Calculated properties

melt-quenched amorphous SiBCaOxNy (Si:B:Ca = 71:21:8, O:N = 80:20); r2SCAN+rVV10 (remark: a learned potential made the glass); lattice vibrational entropy at room temperature: 1.61 k_B per atom; zero-point energy (ZPE): 108 meV per atom
ordered Mo0.5W0.5N (P-6m2, no. 187), superlattice with 1/1 periodicity; PBEsol+DMFT; Sommerfeld constant: 2.820 mJ/(mol K²)
VAu (P21/m), (010) surface, 4.1 Å film; PBEsol+DMFT; Sommerfeld constant: 3.278 mJ/(mol K²)
C49 TiSi2; a learned potential, harmonic, at constant volume, without any electrons' part, on a structure that the potential relaxed and DFT didn't; harmonic vibrational heat capacity at T = 298 K using a machine-learning force field (MLFF): 63.0 J/(mol K); vs experiment: TiSi2 (Fddd): heat capacity = 65.49 J/(mol K) (298 K)
Rh3Bi (Pm-3m, no. 221); r2SCAN meta-GGA; formation energy relative to the convex hull: 89 meV per atom; cohesive energy (E_coh): 4.66 eV/atom; density of states at the Fermi energy: 0.41 per eV per atom; unrenormalised electronic heat capacity coefficient: 3.84 mJ/(mol K²); mass density: 13.43 g cm⁻³; formation energy with SOC: 0.057 eV/atom
ordered V2W2.5Mo0.5 (P4/mmm, no. 123); r2SCAN meta-GGA; formation energy relative to the convex hull: 19 meV per atom; cohesive energy (E_coh): 6.50 eV/atom; density of states at the Fermi energy: 0.59 per eV per atom; unrenormalised electronic heat capacity coefficient: 6.95 mJ/(mol K²); mass density: 13.78 g cm⁻³; formation energy with SOC: -0.073 eV/atom
SmPd3Al9 (R32); PET-OMat, by thermodynamic integration; melting temperature Tm calculated with a foundation potential: 1030 K; heat of fusion by a universal potential: 204 kJ/mol; relative volume change upon melting from a universal machine-learning interatomic potential: -0.4 %
La2Ni4GaSi3 (P-4m2, no. 115); r2SCAN meta-GGA; formation energy relative to the convex hull: 14 meV per atom; cohesive energy (E_coh): 5.06 eV/atom; density of states at the Fermi energy: 0.68 per eV per atom; unrenormalised electronic heat capacity coefficient: 16.0 mJ/(mol K²); mass density: 6.76 g cm⁻³
Zr2NiSbP (P6_3/mmc, no. 194); PBEsol+DMFT; Sommerfeld constant: 7.335 mJ/(mol K²)
BaGeSb (P-6m2); r2SCAN+rVV10; formation energy relative to the convex hull: 137 meV per atom; cohesive energy (E_coh): 3.71 eV/atom; density of states at the Fermi energy: 0.43 per eV per atom; unrenormalised electronic heat capacity coefficient: 3.00 mJ/(mol K²); mass density: 5.63 g cm⁻³; formation energy with SOC: -0.683 eV/atom
MnPtAu2 (P4/mmm, no. 123); r2SCAN meta-GGA; formation energy relative to the convex hull: 42 meV per atom; cohesive energy (E_coh): 4.28 eV/atom; density of states at the Fermi energy: 0.20 per eV per atom; unrenormalised electronic heat capacity coefficient: 1.84 mJ/(mol K²); mass density: 16.49 g cm⁻³; formation energy with SOC: -0.340 eV/atom
Ti3Ru2Cu (P4/mmm, no. 123); PBEsol+DMFT; Sommerfeld constant: 11.568 mJ/(mol K²)
GdAu2Zn3 (P6/mmm); r2SCAN meta-GGA; formation energy relative to the convex hull: 0.0 meV per atom; cohesive energy (E_coh): 3.06 eV/atom; density of states at the Fermi energy: 0.42 per eV per atom; unrenormalised electronic heat capacity coefficient: 5.88 mJ/(mol K²); mass density: 11.41 g cm⁻³; formation energy with SOC: -0.532 eV/atom
Rh8Co (I4/mmm, no. 139), (100) surface, d_slab = 8.0 Å; PBEsol+DMFT (remark: not the ground state); Sommerfeld constant: 56.646 mJ/(mol K²)
CaPbTi2O6 (Amm2, no. 38); PET-OMAD-S (machine-learned potential); min. optical phonon freq. at Γ (imag. as negative): 68.44 cm⁻¹; coefficient of linear expansion at room temperature averaged over the three principal axes: 3.343 ×10⁻⁶ K⁻¹; mode-averaged Grüneisen parameter at room temperature: 0.189; Cp at room temperature: 199.3 J/(mol K); standard entropy at 298.15 K: 220.9 J/(mol K)
W2MoCrN4 (P-62m); PBEsol+DMFT; Sommerfeld constant: 16.768 mJ/(mol K²)
In2Te2S (Imm2); r2SCAN+rVV10; vib. entropy (50 K): 45.0 J/(mol K); vib. entropy (100 K): 98.0 J/(mol K); vib. entropy (200 K): 170.0 J/(mol K); vib. entropy (298 K): 216.5 J/(mol K); vib. entropy (600 K): 302.0 J/(mol K); vib. entropy (1000 K): 365.0 J/(mol K)
CuPtCrO6 (P-31c, no. 163); r2SCAN meta-GGA; formation energy relative to the convex hull: 181 meV per atom; cohesive energy (E_coh): 4.34 eV/atom; density of states at the Fermi energy: 0.38 per eV per atom; unrenormalised electronic heat capacity coefficient: 8.10 mJ/(mol K²); mass density: 7.51 g cm⁻³; formation energy with SOC: -1.004 eV/atom
Cu2SiS4 (I-42m); PBEsol+DMFT; Sommerfeld constant: 15.036 mJ/(mol K²)
CaFe2C2 (Fddd, no. 70); r2SCAN meta-GGA; formation energy relative to the convex hull: 123 meV per atom; cohesive energy (E_coh): 5.35 eV/atom; density of states at the Fermi energy: 0.24 per eV per atom; unrenormalised electronic heat capacity coefficient: 2.80 mJ/(mol K²); mass density: 5.32 g cm⁻³
RuRhPt2Al4 (P4mm, no. 99); PBEsol+DMFT; Sommerfeld constant: 6.576 mJ/(mol K²)
Ge3C (R3m, no. 160); GGA-PBEsol; min. optical phonon freq. at Γ (imag. as negative): 80.44 cm⁻¹; coefficient of linear expansion at room temperature averaged over the three principal axes: 5.958 ×10⁻⁶ K⁻¹; CTE perpendicular to c at room temperature: 3.935 ×10⁻⁶ K⁻¹; linear thermal expansion coefficient parallel to the c axis at room temperature: 10.01 ×10⁻⁶ K⁻¹; mode-averaged Grüneisen parameter at room temperature: 0.768; Cp at room temperature: 85.60 J/(mol K)
CaAgAl6 (P4/mmm, no. 123); r2SCAN meta-GGA; formation energy relative to the convex hull: 40 meV per atom; cohesive energy (E_coh): 3.46 eV/atom; density of states at the Fermi energy: 0.17 per eV per atom; unrenormalised electronic heat capacity coefficient: 3.20 mJ/(mol K²); mass density: 3.24 g cm⁻³
ordered La2AsSe0.75S0.25 (R-3m, no. 166); r2SCAN+rVV10; formation energy relative to the convex hull: 4 meV per atom; cohesive energy (E_coh): 5.70 eV/atom; density of states at the Fermi energy: 0.40 per eV per atom; unrenormalised electronic heat capacity coefficient: 3.80 mJ/(mol K²); mass density: 6.13 g cm⁻³